formula  space group  method  result
Cs2CoSnO4 (cesium cobalt tin oxide)  I-4  r2SCAN+U  volume of the unit cell (16 atoms) 313.8 Å³; volume per atom 19.61 Å³
Sr2ZrPbO6 (strontium zirconium lead oxide)  P4/mmm  AM05  cell volume (10 atoms) 148.3 Å³
HgCd4O5  I4/m  r2SCAN+rVV10  volume of the conventional unit cell 262.6 Å³; number of atoms in the cell 20; volume per atom 13.13 Å³
Y3MgOs2Ir2 intermetallic  P4/mmm  r2SCAN  cell volume 152.2 Å³; number of atoms in the cell 8
CuZn2GaS4 (copper zinc gallium sulfide)  P2221  r2SCAN  volume of the conventional unit cell 305.1 Å³; number of formula units Z 2; volume per atom 19.07 Å³
Ge2Sc2STe4  Cm  PBE  unit-cell volume (Z = 2) 499.1 Å³
PdTa2S4Te2  C2/m  rev-vdW-DF2  unit-cell volume 390.0 Å³; number of atoms in the cell 18
AgAlSe2  Pmn21  MS1  unit-cell volume (8 atoms) 200.0 Å³
Mg2TeSe  R3m  r2SCAN+rVV10  unit cell volume (hexagonal axes) 354.7 Å³; number of formula units Z 3
Li2CuAs (lithium copper arsenide)  Cmcm  r2SCAN  volume of the conventional unit cell 255.1 Å³; number of atoms in the cell 16
Al2Te5 (aluminum telluride)  C2/m  MACE-MPA-0 (machine-learned potential)  conventional cell volume 454.6 Å³; number of atoms in the cell 14
AuAlO2 (gold aluminum oxide)  R-3m  MACE-MPA-0 (machine-learned potential)  unit-cell volume (hexagonal axes) 138.4 Å³; number of atoms in the cell 12
BiCrO3  P-1  r2SCAN+U  unit-cell volume (20 atoms) 273.6 Å³; volume per atom 13.68 Å³
PbSn4Se5 (lead tin selenide)  C2/m  r2SCAN  unit cell volume 553.9 Å³; number of formula units Z 2
cubic antiperovskite Ca3SiO  -  LDA  unit cell volume 97.72 Å³; number of formula units Z 1; volume per atom 19.54 Å³
Pt2Si  I4/mmm  LAK  volume of the unit cell (Z = 2) 95.16 Å³
HfCuNiAl  P63mc  PBEsol  conventional cell volume (8 atoms) 115.3 Å³; volume per atom 14.41 Å³
cubic Heusler Mn3Ga  -  PBEsol  unit cell volume (16 atoms) 187.6 Å³; volume per atom 11.73 Å³
CoGe2I6  C2/m  rVV10  volume of the unit cell 626.8 Å³; number of formula units Z 2
Sc16In15GaS48 (scandium indium gallium sulfide)  P1  HSE06+D3  unit cell volume 1780 Å³; number of formula units Z 1
LaCu3 intermetallic  Cmcm  r2SCAN  conventional cell volume (Z = 4) 281.1 Å³
Cu3Cr4(PO4)6  P-1  r2SCAN+U  conventional cell volume (37 atoms) 396.6 Å³
GdSCl  P21/c  r2SCAN+rVV10  volume of the unit cell 300.2 Å³; number of formula units Z 4
SrPt2SiGe  I4mm  MACE-MPA-0 (machine-learned potential)  unit-cell volume 195.2 Å³; number of atoms in the cell 10